compound  space group  theory  result
KNbO8V2  Pnma  r2SCAN+rVV10  conventional cell volume (Z = 4) 642.2 Å³
Zn2CdTe3  Cmc21  DFT (LDA)  volume of the unit cell (Z = 4) 707.8 Å³; volume per atom 29.49 Å³
AlFeN2V6  Amm2  HISS  unit cell volume 220.0 Å³; number of atoms in the cell 20
ZrCo2Al  Fm-3m  MACE-MPA-0 (machine-learned potential)  unit cell volume 221.9 Å³; number of formula units Z 4; volume per atom 13.87 Å³